Computed values

Ti3ScMnLiO8 [R3m] by r2SCAN meta-GGA → unit-cell volume (hexagonal axes, Z = 3) 469.6 Å³
AlSb by DFT (PBEsol) → conventional cell volume 233.7 Å³, number of atoms in the cell 8